Simulation summary

Task: estimate the r2SCAN meta-GGA result for intermetallic SrScRh2 (P4/mmm, tetragonal).
Answer: hull distance 99 meV atom⁻¹, cohesion energy 4.74 eV/atom, density of states at the Fermi energy 0.45 per eV per atom, Sommerfeld constant without mass enhancement 4.20 mJ/(mol K²) and density ρ 7.19 g/cc

Task: estimate the r2SCAN meta-GGA result for Hf4CoNi3 (Pmm2).
Answer: hull distance 30 meV atom⁻¹, cohesion energy 5.96 eV/atom, density of states at the Fermi energy 0.67 per eV per atom, Sommerfeld constant without mass enhancement 12.64 mJ/(mol K²), density ρ 12.39 g/cc and formation energy E_f calculated with spin–orbit coupling (SOC) -0.458 eV/atom

Task: estimate the r2SCAN meta-GGA result for the cobalt zinc aluminum boride Co5Zn2AlB2 (P4/mbm, tetragonal).
Answer: hull distance 104 meV atom⁻¹, cohesion energy 4.40 eV/atom, density of states at the Fermi energy 0.38 per eV per atom, Sommerfeld constant without mass enhancement 9.1 mJ/(mol K²) and density ρ 7.81 g/cc

Q: What does r2SCAN meta-GGA give for intermetallic CoPd5 (P-62m, hexagonal)?
A: The hull distance is 44 meV atom⁻¹, the cohesion energy is 4.18 eV/atom, the density of states at the Fermi energy is 1.04 per eV per atom, the Sommerfeld constant without mass enhancement is 14.76 mJ/(mol K²) and the density ρ is 11.29 g/cc.

Q: What does PBEsol+DMFT give for the intermetallic CoGa2(100) surface (I4/mmm, tetragonal) (4.0 Å slab)?
A: The electronic specific-heat coefficient γ is 7.095 mJ/(mol K²).

Task: estimate the r2SCAN meta-GGA result for silver antimonate (AgSbO3) (C2/m, monoclinic).
Answer: vib. entropy (50 K) 15.0 J/(mol K), vib. entropy (100 K) 39.5 J/(mol K), vib. entropy (200 K) 82.5 J/(mol K), vib. entropy (298 K) 117.5 J/(mol K), vib. entropy (600 K) 192.5 J/(mol K) and vib. entropy (1000 K) 253.5 J/(mol K)

Task: estimate the PBEsol+DMFT result for Hf4Zr2VSb2 (Amm2).
Answer: electronic specific-heat coefficient γ 17.199 mJ/(mol K²)

Task: estimate the r2SCAN meta-GGA result for intermetallic La5Ni2Al (I4/mcm, tetragonal).
Answer: hull distance 48 meV atom⁻¹, cohesion energy 4.31 eV/atom, density of states at the Fermi energy 0.81 per eV per atom, Sommerfeld constant without mass enhancement 15.36 mJ/(mol K²) and density ρ 6.34 g/cc

Task: estimate the r2SCAN meta-GGA result for Nb4GeSiC2 (P-6m2, hexagonal).
Answer: hull distance 34 meV atom⁻¹, cohesion energy 6.79 eV/atom, density of states at the Fermi energy 0.33 per eV per atom, Sommerfeld constant without mass enhancement 6.16 mJ/(mol K²) and density ρ 7.28 g/cc

Q: What does r2SCAN meta-GGA give for the cobalt rhodium germanide CoRh4Ge2 (R-3m, rhombohedral)?
A: The hull distance is 39 meV atom⁻¹, the cohesion energy is 5.26 eV/atom, the density of states at the Fermi energy is 0.35 per eV per atom, the Sommerfeld constant without mass enhancement is 5.67 mJ/(mol K²) and the density ρ is 10.28 g/cc.

Q: What does r2SCAN+rVV10 give for amorphous Y-Hf-Al-O (cation ratio Y:Hf:Al = 39:31:30) (remark: a learned potential made the glass)?
A: The vibrational entropy at 300 K is 2.27 k_B per atom and the zero point energy E_ZP is 70.8 meV atom⁻¹.

Task: estimate the PBEsol+DMFT result for the niobium molybdenum oxide NbMoO5 (Pmma, orthorhombic) (in the unit cell of IrMoO5).
Answer: electronic specific-heat coefficient γ 7.098 mJ/(mol K²)